crystal  symmetry  case  functional  enthalpy of solution of Ga substituting for Hf [eV]  Hf-site substitutional solution enthalpy of Ga at solute saturation [eV]  Ga_Hf defect relaxation volume ΔV_rel [Å³]
rhombohedral HfTiN₂  R-3m  dilute Ga solute  r²SCAN  2.04  2.04  -2.9